PBEsol, quasi-harmonic to first order, at constant pressure, with the electrons' part, if any gives Mg₄Ir₇As₆ [Im-3m, no. 229] an isobaric heat capacity Cp at 300 K (PBEsol) of 410 J/(mol K).